First-principles data

Task: estimate the r²SCAN result for LiSr2AlGe2 (P-6m2).
Answer: unit cell volume 152.7 Å³, number of atoms in the cell 6 and volume per atom 25.45 Å³

Task: estimate the revTPSS result for Rb3AsS4 (I-43m).
Answer: unit cell volume 523.6 Å³ and number of atoms in the cell 16